First-principles data

- orthorhombic distrontium silicide: DFT-r2SCAN nearest neighbours (Sr–Si) 3.18 Å
- BaIn2Br6 (R3, no. 146): r²SCAN+rVV10 nearest neighbours (In–Br) 2.67 Å, nearest neighbours (Ba–Br) 3.25 Å
- La3Ir4Al7 (C2/m, no. 12): DFT-r2SCAN nearest neighbours (Ir–Al) 2.49 Å, nearest neighbours (La–Ir) 2.99 Å
- PdGaAl4 (I41/amd, no. 141): DFT-r2SCAN nearest neighbours (Pd–Al) 2.54 Å, nearest neighbours (Ga–Al) 2.62 Å
- tau-V2Co21B6: DFT-r2SCAN nearest neighbours (Co–B) 2.06 Å, nearest neighbours (Co–Co) 2.31 Å, nearest neighbours (V–Co) 2.34 Å
- La2MnPd3Sn4 (P-4m2): DFT-r2SCAN nearest neighbours (Pd–Sn) 2.64 Å, nearest neighbours (Mn–Sn) 2.72 Å, nearest neighbours (La–Sn) 3.44 Å
- HfZr2 (P6/mmm, no. 191): DFT-r2SCAN nearest neighbours (Zr–Zr) 2.89 Å, nearest neighbours (Hf–Hf) 3.13 Å
- Y3Ir8Cu (R3m, no. 160): DFT-r2SCAN nearest neighbours (Ir–Ir) 2.61 Å, nearest neighbours (Ir–Cu) 2.75 Å, nearest neighbours (Y–Ir) 2.98 Å
- Nb4Zn (Fmmm, no. 69): DFT-r2SCAN nearest neighbours (Nb–Nb) 2.77 Å, nearest neighbours (Zn–Zn) 2.77 Å
- Hf3Mn (Immm, no. 71): DFT-r2SCAN nearest neighbours (Hf–Mn) 2.60 Å
- K4BaBr6 (Cmcm, no. 63): r²SCAN+rVV10 nearest neighbours (K–Br) 3.14 Å, nearest neighbours (Ba–Br) 3.18 Å
- C16H26Co2O4P2 (P-1): r²SCAN+rVV10 nearest neighbours (H–C) 1.08 Å, nearest neighbours (C–O) 1.16 Å, nearest neighbours (C–C) 1.42 Å, nearest neighbours (Co–C) 1.73 Å, nearest neighbours (C–P) 1.82 Å
- LaY2Ag2 (Cmcm, no. 63): DFT-r2SCAN nearest neighbours (Y–Ag) 3.04 Å, nearest neighbours (La–Ag) 3.26 Å
- Zr2NbAu (P4/mmm, no. 123): DFT-r2SCAN nearest neighbours (Zr–Nb) 2.94 Å, nearest neighbours (Zr–Au) 2.98 Å
- CsUIrO6 (Imma, no. 74): DFT-r2SCAN nearest neighbours (Ir–O) 1.85 Å, nearest neighbours (U–O) 2.05 Å, nearest neighbours (Cs–O) 3.29 Å
- Y2CBi (R-3m, no. 166): DFT-r2SCAN nearest neighbours (Y–C) 2.51 Å, nearest neighbours (Y–Bi) 3.32 Å
- Te2Se (P63mc, no. 186): r²SCAN+rVV10 nearest neighbours (Te–Se) 2.85 Å, nearest neighbours (Te–Te) 3.01 Å
- C10H18Cl4N4O2W (C2/c, no. 15): r²SCAN+rVV10 nearest neighbours (N–H) 1.03 Å, nearest neighbours (H–C) 1.08 Å, nearest neighbours (N–C) 1.34 Å, nearest neighbours (C–O) 1.42 Å, nearest neighbours (N–W) 2.14 Å, nearest neighbours (W–Cl) 2.35 Å
- chromium(II) phosphide (Pnma, no. 62): DFT-r2SCAN nearest neighbours (Cr–P) 2.36 Å
- C12H15N3S (P-1, no. 2): r²SCAN+rVV10 nearest neighbours (H–N) 1.02 Å, nearest neighbours (C–H) 1.08 Å, nearest neighbours (C–N) 1.28 Å, nearest neighbours (C–S) 1.69 Å
- La4O4(PO4)Cl (Pmn21): DFT-r2SCAN nearest neighbours (P–O) 1.54 Å, nearest neighbours (La–O) 2.34 Å, nearest neighbours (O–Cl) 3.03 Å
- Sc3Ir2In3 (P-62m, no. 189): DFT-r2SCAN nearest neighbours (Sc–Ir) 2.77 Å, nearest neighbours (Ir–In) 2.94 Å
- Pd3Ge (I4/mcm): DFT-r2SCAN nearest neighbours (Pd–Ge) 2.48 Å
- Cs4Pr6C2I13 (I41/amd): r²SCAN+rVV10 nearest neighbours (C–C) 1.39 Å, nearest neighbours (Pr–C) 2.30 Å, nearest neighbours (Pr–I) 3.13 Å, nearest neighbours (Cs–I) 3.96 Å